{"formula": "Ni₂AgCuIn₈", "sg": "No. 89", "case": "(110) facet, t_film = 4.6 Å", "xc": "PBEsol+DMFT", "largest lasting moment of a d shell in the paramagnet [μB]": 0.076, "largest instantaneous moment of a d shell [μB]": 0.974, "mass enhancement of the quasiparticles": 1.105}
{"formula": "La₂Ni₄Sb₂CN", "sg": "No. 12", "xc": "PBEsol+DMFT", "largest lasting moment of a d shell in the paramagnet [μB]": 0.106, "largest instantaneous moment of a d shell [μB]": 1.038, "mass enhancement of the quasiparticles": 1.294}
{"formula": "BaNi₂Si", "sg": "No. 59", "case": "(100) facet, t_film = 8.0 Å", "xc": "PBEsol+DMFT", "largest lasting moment of a d shell in the paramagnet [μB]": 0.075, "largest instantaneous moment of a d shell [μB]": 0.943, "mass enhancement of the quasiparticles": 1.201}
{"formula": "LiRh₂Ge", "sg": "No. 225", "xc": "PBEsol+DMFT", "largest lasting moment of a d shell in the paramagnet [μB]": 0.027, "largest instantaneous moment of a d shell [μB]": 1.141, "mass enhancement of the quasiparticles": 1.107}
{"formula": "FeCo₃Si₄", "sg": "No. 146", "case": "neutral Si_Fe, supercell size: 32 atoms", "xc": "PBEsol+DMFT", "largest lasting moment of a d shell in the paramagnet [μB]": 0.125, "largest instantaneous moment of a d shell [μB]": 1.589}
{"formula": "Al5RhPt2", "sg": "P3m1", "xc": "PBEsol+DMFT", "largest lasting moment of a d shell in the paramagnet [μB]": 0.083, "largest instantaneous moment of a d shell [μB]": 1.144, "mass enhancement of the quasiparticles": 1.043}
{"formula": "BaVZnF6", "sg": "P312", "xc": "PBEsol+DMFT", "largest lasting moment of a d shell in the paramagnet [μB]": 2.987, "largest instantaneous moment of a d shell [μB]": 3.013}
{"formula": "Sr₂RhAl", "sg": "No. 160", "xc": "PBEsol+DMFT", "largest lasting moment of a d shell in the paramagnet [μB]": 0.022, "largest instantaneous moment of a d shell [μB]": 1.008, "mass enhancement of the quasiparticles": 1.017}
{"formula": "MnCoO₄", "sg": "No. 12", "case": "two-dimensional structure, 1-layer-thick film", "xc": "PBEsol+DMFT", "largest lasting moment of a d shell in the paramagnet [μB]": 2.913, "largest instantaneous moment of a d shell [μB]": 3.133}
{"formula": "VCo₂Zn", "sg": "No. 123", "case": "shear strain of +4.5% between the [110] and [001] directions", "xc": "PBEsol+DMFT", "largest lasting moment of a d shell in the paramagnet [μB]": 0.305, "largest instantaneous moment of a d shell [μB]": 1.843, "mass enhancement of the quasiparticles": 1.520}
{"formula": "TaFe₆In", "sg": "No. 123", "xc": "PBEsol+DMFT", "largest lasting moment of a d shell in the paramagnet [μB]": 1.657, "largest instantaneous moment of a d shell [μB]": 2.237}
{"formula": "YMn2B6", "sg": "Immm", "xc": "PBEsol+DMFT", "largest lasting moment of a d shell in the paramagnet [μB]": 0.677, "largest instantaneous moment of a d shell [μB]": 1.998, "mass enhancement of the quasiparticles": 1.831}
{"formula": "Fe₅Pt₄Co", "sg": "No. 123", "xc": "PBEsol+DMFT", "largest lasting moment of a d shell in the paramagnet [μB]": 2.715, "largest instantaneous moment of a d shell [μB]": 2.900}
{"formula": "Sc₂MnNi₃", "sg": "No. 65", "xc": "PBEsol+DMFT", "largest lasting moment of a d shell in the paramagnet [μB]": 3.426, "largest instantaneous moment of a d shell [μB]": 3.592}
{"formula": "K₂VCl₅Br", "sg": "No. 107", "case": "at the lattice parameters of Tl₂VCl₅Br", "xc": "PBEsol+DMFT", "largest lasting moment of a d shell in the paramagnet [μB]": 1.074, "largest instantaneous moment of a d shell [μB]": 1.680}
{"formula": "Ag2FeCuAs2O8", "sg": "P-4", "xc": "PBEsol+DMFT", "largest lasting moment of a d shell in the paramagnet [μB]": 3.805, "largest instantaneous moment of a d shell [μB]": 3.837}